formula & symmetry & system & method & remark & result \\
\hline
Si & - & As migration by the vacancy mechanism, diamond-cubic, on Si's site, paired with a vacancy of Si, charge -1, unpaired electrons: 2 & HSE06 hybrid DFT & If the spin changes on the way, to 0 unpaired electrons, the barrier in r2SCAN could be as low as 1.15 eV; If the spin changes on the way, to 0 unpaired electrons, the barrier in HSE06 could be as low as 1.19 eV; this method missed its lab check & migration energy for three-dimensional diffusion 1.42 eV \\
GeO & Pca2$_1$ & Er dopant on a Ge site & r2SCAN+rVV10 with HSE06 band edges & further charges may be stable; 4f levels left out & E(+1/−1) - E_VBM 1.57 eV; E_CBM - E(+1/−1) 1.15 eV \\
K2Pt intermetallic & Fm-3m & conduction-band electrons & HSE06+SOC & - & Seebeck coefficient S at T = 600 K and doping concentration 1e+18 cm⁻³ -612 uV/K; Seebeck coefficient S at T = 600 K and doping concentration 1e+19 cm⁻³ -414 uV/K; Seebeck coefficient S at T = 600 K and doping concentration 1e+20 cm⁻³ -223 uV/K; Seebeck coefficient S at T = 600 K and doping concentration 1e+21 cm⁻³ -83 uV/K \\
Cr4Ga & I4/m & - & DFT (PBEsol) & - & near-Fermi-level density of states (DOS, window half-width ≈ 0.2 eV) 0.970 states/eV per atom \\